Within r²SCAN+U, Sr2YCoO6 [I4/mmm, no. 139] is found to have an energy above hull of 106 meV/atom and a density of 5.38 g/cm³.

Within r²SCAN+U+rVV10, Rb2CrCl3F [Immm, no. 71] is found to have an energy above hull of 19 meV/atom and a density of 3.33 g/cm³.

Na2PaUO6 [P21/c] was studied in DFT (r2SCAN), where its energy above hull equals 11 meV/atom, its cohesive energy equals 6.33 eV/atom, its density equals 7.10 g/cm³ and its formation energy with spin-orbit coupling equals -3.250 eV/atom.

Within DFT (r2SCAN), CuTa2(P2O7)3 [P21/c, no. 14] is found to have an energy above hull of 0.0 meV/atom, a cohesive energy of 5.75 eV/atom, a density of 3.99 g/cm³ and a formation energy with spin-orbit coupling of -2.421 eV/atom.

Cs2TcOF5 [I4mm, no. 107] was studied in DFT (r2SCAN), where its energy above hull equals 45 meV/atom, its cohesive energy equals 4.29 eV/atom and its density equals 4.19 g/cm³.

LiScPtSi [F-43m, no. 216] was studied in DFT (r2SCAN), where its energy above hull equals 0.0 meV/atom, its cohesive energy equals 4.97 eV/atom, its density equals 7.75 g/cm³ and its formation energy with spin-orbit coupling equals -0.974 eV/atom.

Y2TeSeS [C2/m, no. 12] was studied in r²SCAN+rVV10, where its energy above hull equals 108 meV/atom, its cohesive energy equals 5.39 eV/atom, its density equals 4.80 g/cm³ and its formation energy with spin-orbit coupling equals -1.993 eV/atom.

Within DFT (r2SCAN), BaCe2ZnN4 [Cmcm, no. 63] is found to have an energy above hull of 0.0 meV/atom, a cohesive energy of 5.07 eV/atom and a density of 6.90 g/cm³.

C9H13NO10 [P-1] was studied in r²SCAN+rVV10, where its energy above hull equals 132 meV/atom, its cohesive energy equals 4.77 eV/atom and its density equals 1.69 g/cm³.

AuGeAs [C2, no. 5] was studied in DFT (r2SCAN), where its energy above hull equals 36 meV/atom, its cohesive energy equals 3.49 eV/atom, its density equals 8.76 g/cm³ and its formation energy with spin-orbit coupling equals -0.108 eV/atom.

Within r²SCAN+U, Fe10O11 [P-1, no. 2] is found to have an energy above hull of 51 meV/atom and a density of 5.62 g/cm³.

Within r²SCAN+rVV10, Tl2Sr3Br8 [C2/m, no. 12] is found to have an energy above hull of 83 meV/atom, a cohesive energy of 3.63 eV/atom, a density of 4.20 g/cm³ and a formation energy with spin-orbit coupling of -1.874 eV/atom.

Ba2Ti3O8 [C2/m] was studied in DFT (r2SCAN), where its energy above hull equals 77 meV/atom, its cohesive energy equals 6.47 eV/atom and its density equals 4.83 g/cm³. As measured, Ba2Ti3O8 (phase not stated) has a density of 5.91 g/cm³.

Within r²SCAN+rVV10, TiS2 [P63mc] is found to have an energy above hull of 6 meV/atom, a cohesive energy of 5.20 eV/atom and a density of 3.15 g/cm³. When TiS2 (P-3m1) is measured, the cohesive energy is 4.94 eV per atom (heats of formation) and the density is 3.22 g/cm³ (approximate).

Within r²SCAN+U, Ba2V3O8(OH) [P21/m, no. 11] is found to have an energy above hull of 0.0 meV/atom and a density of 4.63 g/cm³.

Cs2AcNp3O12 [C2/m, no. 12] was studied in DFT (r2SCAN), where its energy above hull equals 0.0 meV/atom, its cohesive energy equals 5.87 eV/atom, its density equals 6.82 g/cm³ and its formation energy with spin-orbit coupling equals -3.027 eV/atom.